Computed values

crystal  symmetry  theory  unit-cell volume (9 atoms) [Å³]
Pd₂TeS₆  P-1  HSE06+D3  175.6